Task: estimate the DFT-r2SCAN result for tetragonal Mg$_3$Ag$_5$ (space group P4/mmm).
Answer: resistivity times mean free path along worst axis 12.2 ×10⁻¹⁶ Ω m²

Task: estimate the r²SCAN+rVV10 result for monoclinic Mn$_2$Se$_3$S (space group Pm).
Answer: resistivity times mean free path along worst axis 49.3 ×10⁻¹⁶ Ω m² and spin polarisation of current 85 %

Task: estimate the DFT-r2SCAN result for TmNi2Al3 (space group No. 191).
Answer: resistivity times mean free path along worst axis 19.5 ×10⁻¹⁶ Ω m²

Q: What does DFT-r2SCAN give for orthorhombic Ca$_6$Pd$_5$Zn (space group Immm)?
A: The resistivity times mean free path along worst axis is 20.6 ×10⁻¹⁶ Ω m².

Q: What does DFT-r2SCAN give for orthorhombic Pd$_{14}$CuSn (space group Amm2)?
A: The resistivity times mean free path along worst axis is 19.0 ×10⁻¹⁶ Ω m² and the spin polarisation of current is 11 %.

Q: What does DFT-r2SCAN give for monoclinic Sr$_3$In$_2$ (space group C2/c)?
A: The resistivity times mean free path along worst axis is 39.4 ×10⁻¹⁶ Ω m².

Task: estimate the DFT-r2SCAN result for BaGaN (space group C2/m).
Answer: resistivity times mean free path along worst axis 227 ×10⁻¹⁶ Ω m²

Q: What does DFT-r2SCAN give for orthorhombic LaPtGe$_2$ (space group Immm)?
A: The resistivity times mean free path along worst axis is 44.3 ×10⁻¹⁶ Ω m².